Calculated properties

r2SCAN with spin–orbit coupling predicts that holes in Cs2(N3)Br [P4/mbm] has a 300 K Seebeck coefficient when doped to 1e+18 carriers per cubic centimeter of 668 μV/K, a 300 K Seebeck coefficient when doped to 1e+19 carriers per cubic centimeter of 469 μV/K, a 300 K Seebeck coefficient when doped to 1e+20 carriers per cubic centimeter of 271 μV/K and a 300 K Seebeck coefficient when doped to 1e+21 carriers per cubic centimeter of 85 μV/K.
r2SCAN with spin–orbit coupling predicts that electron transport in BaAgGaF₆ [#149] has a 300 K Seebeck coefficient when doped to 1e+18 carriers per cubic centimeter of -424 μV/K, a 300 K Seebeck coefficient when doped to 1e+19 carriers per cubic centimeter of -231 μV/K and a 300 K Seebeck coefficient when doped to 1e+20 carriers per cubic centimeter of -79 μV/K.
r2SCAN with spin–orbit coupling predicts that holes in Cu₂GeS₃ [#44] (remark: The undoped crystal's own electrons and holes change the coefficient by 10 μV/K or more up to 10²⁰ per cm³ at 300 K, up to 10²⁰ at 600 K and up to 10²¹ at 900 K, and the second set's often at heavier doping and lower temperature too. Those values, of which some even have their sign reversed, hang on the overlap, and on giving electrons and holes the same relaxation time. r2SCAN can close a real gap. HSE06 gives these bands a gap of 0.65 eV) has a 300 K Seebeck coefficient when doped to 1e+18 carriers per cubic centimeter of -4 μV/K, a 300 K Seebeck coefficient when doped to 1e+19 carriers per cubic centimeter of 17 μV/K, a 300 K Seebeck coefficient when doped to 1e+20 carriers per cubic centimeter of 103 μV/K and a 300 K Seebeck coefficient when doped to 1e+21 carriers per cubic centimeter of 34 μV/K.
HSE06 with spin–orbit coupling gives holes in Zn2InPN4 [Pmn21] a 300 K Seebeck coefficient when doped to 1e+18 carriers per cubic centimeter of 590 μV/K, a 300 K Seebeck coefficient when doped to 1e+19 carriers per cubic centimeter of 393 μV/K, a 300 K Seebeck coefficient when doped to 1e+20 carriers per cubic centimeter of 207 μV/K and a 300 K Seebeck coefficient when doped to 1e+21 carriers per cubic centimeter of 59 μV/K.
r2SCAN with spin–orbit coupling gives holes in delafossite LuAgO₂ a 300 K Seebeck coefficient when doped to 1e+18 carriers per cubic centimeter of 669 μV/K, a 300 K Seebeck coefficient when doped to 1e+19 carriers per cubic centimeter of 471 μV/K, a 300 K Seebeck coefficient when doped to 1e+20 carriers per cubic centimeter of 276 μV/K and a 300 K Seebeck coefficient when doped to 1e+21 carriers per cubic centimeter of 112 μV/K.
HSE06 gives holes in SmVO4 [I41/amd] a 300 K Seebeck coefficient when doped to 1e+18 carriers per cubic centimeter of 748 μV/K, a 300 K Seebeck coefficient when doped to 1e+19 carriers per cubic centimeter of 550 μV/K, a 300 K Seebeck coefficient when doped to 1e+20 carriers per cubic centimeter of 354 μV/K and a 300 K Seebeck coefficient when doped to 1e+21 carriers per cubic centimeter of 177 μV/K.
HSE06 gives holes in SrErCuS₃ [#63] a 300 K Seebeck coefficient when doped to 1e+18 carriers per cubic centimeter of 558 μV/K, a 300 K Seebeck coefficient when doped to 1e+19 carriers per cubic centimeter of 361 μV/K, a 300 K Seebeck coefficient when doped to 1e+20 carriers per cubic centimeter of 176 μV/K and a 300 K Seebeck coefficient when doped to 1e+21 carriers per cubic centimeter of 60 μV/K.
HSE06 with spin–orbit coupling predicts that electron transport in SrTiO₃ [#74] has a 300 K Seebeck coefficient when doped to 1e+18 carriers per cubic centimeter of -597 μV/K, a 300 K Seebeck coefficient when doped to 1e+19 carriers per cubic centimeter of -400 μV/K, a 300 K Seebeck coefficient when doped to 1e+20 carriers per cubic centimeter of -213 μV/K and a 300 K Seebeck coefficient when doped to 1e+21 carriers per cubic centimeter of -77 μV/K.
r2SCAN with spin–orbit coupling predicts that holes in LaPdSbO₆ [#163] (remark: The holes are so heavy that they may hop rather than move in bands, which the calculation assumes) has a 300 K Seebeck coefficient when doped to 1e+18 carriers per cubic centimeter of 785 μV/K, a 300 K Seebeck coefficient when doped to 1e+19 carriers per cubic centimeter of 586 μV/K, a 300 K Seebeck coefficient when doped to 1e+20 carriers per cubic centimeter of 388 μV/K and a 300 K Seebeck coefficient when doped to 1e+21 carriers per cubic centimeter of 192 μV/K.
r2SCAN with spin–orbit coupling predicts that electron transport in Ag₂CO₃ [#11] (remark: The undoped crystal's own electrons and holes change the coefficient by 10 μV/K or more up to 10¹⁹ per cm³ at 900 K, and the second set's often at heavier doping and lower temperature too. Those values hang on the gap, and on giving electrons and holes the same relaxation time. r2SCAN usually makes a gap too narrow. HSE06 gives these bands a gap of 1.87 eV) has a 300 K Seebeck coefficient when doped to 1e+18 carriers per cubic centimeter of -479 μV/K, a 300 K Seebeck coefficient when doped to 1e+19 carriers per cubic centimeter of -284 μV/K, a 300 K Seebeck coefficient when doped to 1e+20 carriers per cubic centimeter of -112 μV/K and a 300 K Seebeck coefficient when doped to 1e+21 carriers per cubic centimeter of -28 μV/K.
r2SCAN with spin–orbit coupling predicts that electron transport in TlSbP₂S₆ [#4] has a 300 K Seebeck coefficient when doped to 1e+18 carriers per cubic centimeter of -560 μV/K, a 300 K Seebeck coefficient when doped to 1e+19 carriers per cubic centimeter of -364 μV/K, a 300 K Seebeck coefficient when doped to 1e+20 carriers per cubic centimeter of -188 μV/K and a 300 K Seebeck coefficient when doped to 1e+21 carriers per cubic centimeter of -74 μV/K.
r2SCAN with spin–orbit coupling predicts that electron transport in Y₂TeS₂ [#71] has a 300 K Seebeck coefficient when doped to 1e+18 carriers per cubic centimeter of -513 μV/K, a 300 K Seebeck coefficient when doped to 1e+19 carriers per cubic centimeter of -322 μV/K, a 300 K Seebeck coefficient when doped to 1e+20 carriers per cubic centimeter of -159 μV/K and a 300 K Seebeck coefficient when doped to 1e+21 carriers per cubic centimeter of -61 μV/K.
HSE06 with spin–orbit coupling gives electron transport in Mg₃BN₃ [#123] a 300 K Seebeck coefficient when doped to 1e+18 carriers per cubic centimeter of -355 μV/K, a 300 K Seebeck coefficient when doped to 1e+19 carriers per cubic centimeter of -170 μV/K and a 300 K Seebeck coefficient when doped to 1e+20 carriers per cubic centimeter of -50 μV/K.
HSE06 with spin–orbit coupling predicts that holes in PbBi₆O₄(PO₄)₄ [#2] has a 300 K Seebeck coefficient when doped to 1e+18 carriers per cubic centimeter of 651 μV/K, a 300 K Seebeck coefficient when doped to 1e+19 carriers per cubic centimeter of 454 μV/K, a 300 K Seebeck coefficient when doped to 1e+20 carriers per cubic centimeter of 260 μV/K and a 300 K Seebeck coefficient when doped to 1e+21 carriers per cubic centimeter of 94 μV/K.
HSE06 with spin–orbit coupling gives holes in CdAlSbSe [#160] a 300 K Seebeck coefficient when doped to 1e+18 carriers per cubic centimeter of 360 μV/K, a 300 K Seebeck coefficient when doped to 1e+19 carriers per cubic centimeter of 178 μV/K, a 300 K Seebeck coefficient when doped to 1e+20 carriers per cubic centimeter of 68 μV/K and a 300 K Seebeck coefficient when doped to 1e+21 carriers per cubic centimeter of 26 μV/K.
r2SCAN with spin–orbit coupling gives holes in ZnO [#186] (remark: The undoped crystal's own electrons and holes change the coefficient by 10 μV/K or more up to 10¹⁸ per cm³ at 900 K, and the second set's often at heavier doping and lower temperature too. Those values hang on the gap, and on giving electrons and holes the same relaxation time. r2SCAN usually makes a gap too narrow. HSE06 gives these bands a gap of 2.45 eV) a 300 K Seebeck coefficient when doped to 1e+18 carriers per cubic centimeter of 639 μV/K, a 300 K Seebeck coefficient when doped to 1e+19 carriers per cubic centimeter of 443 μV/K, a 300 K Seebeck coefficient when doped to 1e+20 carriers per cubic centimeter of 256 μV/K and a 300 K Seebeck coefficient when doped to 1e+21 carriers per cubic centimeter of 102 μV/K.